Simulation summary

ScIrSb (scandium iridium antimonide) in F-43m
functional: r2SCAN
bulk modulus B: 136 GPa

NiCu6Ga intermetallic in I4/mmm
functional: r2SCAN
Im ε_inter at ħω = 3 eV: 7.7
Im ε_inter at ħω = 5 eV: 7.5

Sc8As4PS3 in R-3m
functional: r2SCAN
single-crystal elastic constant C11: 182 GPa
single-crystal elastic constant C12: 48.2 GPa
single-crystal elastic constant C13: 60.9 GPa
single-crystal elastic constant C33: 169 GPa
single-crystal elastic constant C44: 80.6 GPa
single-crystal elastic constant C14: -17.3 GPa

ordered La2ZnGa0.5Al0.5 in R-3m
functional: r2SCAN
mean Bader atomic volume of lanthanum: 25.5 Å^3
mean Bader atomic volume of zinc: 26.0 Å^3
mean Bader atomic volume of gallium: 31.1 Å^3
mean Bader atomic volume of aluminum: 31.0 Å^3

V7Al intermetallic in Cmmm
functional: r2SCAN
Bader partial charge averaged over V sites: 0.05 e
Bader partial charge averaged over Al sites: -0.35 e

BaPdAuBi2 intermetallic in P2_1/m
functional: r2SCAN+rVV10
closest Pd–Bi contact distance: 2.74 Å
closest Au–Bi contact distance: 2.80 Å
closest Ba–Pd contact distance: 3.34 Å

C16H28Cl2N4NiO8 in P-1
functional: r2SCAN+rVV10 shifted to the HSE06 gap
static refractive index n(0): 1.62
electronic contribution to the dielectric constant: 2.62
refractive index n (λ = 589 nm): 1.63
optical birefringence (λ → ∞): 0.147
refractive-index anisotropy at 589 nm: 0.159
V-number: 52

Al3NiCoIrZr3 in P-62c
functional: LDA
remark: doubtful: it includes the strain energy of another functional's geometry
E_form: -0.74 eV atom⁻¹

Na2KP3O9 in P-1, K-site vacancy
functional: r2SCAN with HSE06 band edges
remark: further charges may be stable
emission bandwidth at 300 K for electron capture by a center of charge 0: 0.87 eV

Sc2Rh5GeB2 in P4/mbm
functional: r2SCAN
occupation n_3d per Sc atom: 1.7
band center ε_3d − EF of occupied Sc states: -3.10 eV
occupation n_4d per Rh atom: 8.3
band center ε_4d − EF of occupied Rh states: -3.42 eV
occupation n_4s per Ge atom: 1.3
band center ε_4s − EF of occupied Ge states: -9.95 eV

Y7In3C2 (yttrium indium carbide) in Cmmm
functional: r2SCAN
mass density: 5.65 g/cm³

Mg7S2Se2Te3 in C2/m
functional: MACE-MPA-0 (machine-learned potential)
remark: without LO-TO splitting
top zone-centre optical mode: 286 cm^-1

Ba2(TeO2)(TeO3) in Pm
functional: r2SCAN
first-order pressure coefficient of the electronic gap: -39.4 meV/GPa
computed volume deformation potential of the band gap aV: 1.72 eV
computed hydrostatic deformation potential of the lowest direct gap (dE/d ln V): 0.94 eV
bulk modulus under hydrostatic loading: 43.7 GPa

Sn2TiO4 (tin titanium oxide) in P4_2/mbc
functional: PBEsol
mh* (harmonic average over directions): 0.755 m0

Mn3Pt2 in P4/mmm
functional: r2SCAN
remark: not the ground state
DOS within ~0.2 eV of EF: 0.355 states/eV per atom
spin polarisation in the vicinity of the Fermi level: -33.26 %
largest local magnetic moment (spin contribution): 4.186 μ_B

ordered Hg0.5Cd0.5Te in Cm
functional: HSE06
computed minimum vertical gap between the valence and conduction bands: 0.72 eV
computed band gap with SOC: 0.42 eV
computed direct gap Eg,dir with spin-orbit coupling included: 0.42 eV

AgSr gate on a-Al2O3
functional: r2SCAN with HSE06 band edges
remark: a learned potential made the glass; doubtful
barrier height ΦBp: 5.052 eV

Pr2O2Se in P-3m1
functional: r2SCAN
electron mass m* in the basal (ab) plane: 0.57 m0
effective electron mass in the c direction: 0.83 m0

Mo2EuGe2N in P4/mmm
functional: r2SCAN
E_form: -0.55 eV atom⁻¹

stannite ZnCu2SiTe4 in I-42m, Si-site vacancy
functional: HSE06
charge-state transition level (2−/3−) referenced to the VBM: 0.88 eV
charge-state transition level (2−/3−) under the CBM: 0.26 eV

CaNiRuSi2 (calcium nickel ruthenium silicide) in I-4m2, on the lattice of CaPdRuSi2
functional: PBEsol
remark: without LO-TO splitting
top zone-centre optical mode: 375 cm^-1

C38-type manganese aluminum germanide
functional: r2SCAN
DOS within ~0.2 eV of EF: 0.326 states/eV per atom
spin polarisation in the vicinity of the Fermi level: 47.02 %
largest local magnetic moment (spin contribution): 2.599 μ_B
experimental value: ordered moment = 1.7 μB (Cu2Sb type, for Mn, M(I) site)

RbPb2F5 (rubidium lead fluoride) in Immm
functional: r2SCAN
volume per atom: 18.7 Å^3/atom

Cs3AmF7 (cesium americium fluoride) in Cm
functional: r2SCAN
modulus of the Am atomic spin moment with SO coupling: 4.31 μ_B
spin contribution to the total magnetic moment with SOC: 4.83 μB per formula unit